Compound  Space group  Method  Result
CsNaS  P4/nmm  hybrid DFT (HSE06)  unit cell volume 182.8 Å³; number of formula units Z 2
WMoS₂Se₂  P-6m2  PBE+D3(BJ)  unit cell volume 110.8 Å³; number of formula units Z 1
Na₂FeSe₂  Ibam  r2SCAN+rVV10  cell volume 451.6 Å³; number of atoms in the cell 20
HfTiZr₂O₂  P1  MACE-MPA-0 (machine-learned potential)  unit cell volume (12 atoms) 180.1 Å³; volume per atom 15.01 Å³
ScYAl₂O₆  P-3m1  SevenNet-0 (machine-learned potential)  unit cell volume (10 atoms) 113.3 Å³
eta-Ti₄Cu₂O  -  DFT (r2SCAN)  unit cell volume 1477 Å³; number of atoms in the cell 112; volume per atom 13.19 Å³
BaN₃Cl  P2₁/m  DFT (PBEsol)  unit cell volume 187.3 Å³; number of formula units Z 2
AuIn2  Fm-3m  AM05  unit cell volume 280.2 Å³; number of formula units Z 4; volume per atom 23.35 Å³
lanthanum bismuthide  I4/mmm  optB86b-vdW  volume of the unit cell (8 atoms) 334.3 Å³
CaO₆I₂  C2/c  DFT (r2SCAN)  unit cell volume 566.9 Å³; number of atoms in the cell 36
HfNb₄  R-3m  DFT (PBEsol)  unit cell volume (hexagonal axes) 272.7 Å³; number of formula units Z 3
Ba₂BeN₂  I4/mmm  PET-OMat-S (machine-learned potential)  volume of the conventional unit cell (10 atoms) 210.3 Å³; volume per atom 21.03 Å³
RhPdIn₂  Fm-3m  DFT (r2SCAN)  unit-cell volume 271.0 Å³; number of formula units Z 4
Ta₃Rh  Pm-3n  MACE-MPA-0 (machine-learned potential)  conventional cell volume (Z = 2) 135.5 Å³; volume per atom 16.93 Å³
LaYO₄  P1  AM05  unit-cell volume 167.4 Å³; number of formula units Z 2
InAlAsP  Pmm2  PET-OMat-S (machine-learned potential)  unit cell volume 99.28 Å³; number of atoms in the cell 4
Nb₂PtAl₃  Cmmm  DFT (LDA)  unit cell volume (Z = 2) 184.9 Å³; volume per atom 15.41 Å³
InGa₃Al₂N₆  Pmm2  DFT (r2SCAN)  cell volume 139.9 Å³; number of formula units Z 1
BaSrSn₂N₄  I-4  DFT (r2SCAN)  volume of the conventional unit cell 285.0 Å³; number of atoms in the cell 16
Ba₂Si₃Ge  C222₁  SevenNet-0 (machine-learned potential)  volume of the conventional unit cell 648.1 Å³; number of formula units Z 4
BaZnPbGa2  Imm2  r2SCAN+SOC  unit cell volume (Z = 2) 250.3 Å³; volume per atom 25.03 Å³
Pd₂Pt₅Rh₂Te₈  Cm  r2SCAN+rVV10  volume of the unit cell 753.4 Å³; number of atoms in the cell 34
NaLa8LuSi6O26  P3  DFT (r2SCAN)  unit cell volume 577.5 Å³; number of atoms in the cell 42; volume per atom 13.75 Å³
CdZn₂Te₃  C222₁  DFT (r2SCAN)  unit-cell volume 735.6 Å³; number of formula units Z 4; volume per atom 30.65 Å³
triclinic copper(II) tungstate  -  DFT (r2SCAN)  volume of the conventional unit cell (Z = 2) 133.6 Å³; volume per atom 11.13 Å³
WCo  Pmma  r2SCAN+rVV10  conventional cell volume 50.65 Å³; number of atoms in the cell 4
TmNi₂Ge₂  I4/mmm  DFT (r2SCAN)  unit cell volume (10 atoms) 155.1 Å³
La₂InGe  Amm2  r2SCAN+D3(BJ)-ATM  unit cell volume 236.9 Å³; number of atoms in the cell 8; volume per atom 29.62 Å³
Sc₅Ti₄N₇  P-3m1  DFT (r2SCAN)  unit cell volume (16 atoms) 189.8 Å³
MgCdO₂  P4/mmm  PET-OMAD-S (machine-learned potential)  unit cell volume 46.22 Å³; number of formula units Z 1
β-vanadium(V) oxide  -  PBE+D3(BJ)  unit-cell volume (Z = 2) 162.9 Å³; volume per atom 11.63 Å³
TaNb₂RuN₄  Pmm2  hybrid DFT (HSE06)  cell volume V 83.67 Å³; number of atoms in the cell 8